DFT results

amorphous silicon tantalum lanthanum oxynitride (Si0.44Ta0.4La0.16O1.846N0.183) / a learned potential / density: 5.128 g/cm3 / number density: 67.258 atoms/nm³ / cation coordination number (average): 5.088
orthorhombic silver selenide (Ag2Se) [Pnma, orthorhombic] / DFT-r2SCAN / density: 7.997 g/cm3 / average distance from each atom to its closest neighbor: 2.712 Å / unit cell dimension a: 7.163 Å / lattice parameter b: 4.893 Å / c-axis length: 6.984 Å / shortest Ag–X distance (X any atom): 2.658 Å; vs measured: Ag2Se (P212121): density 8 g/cm³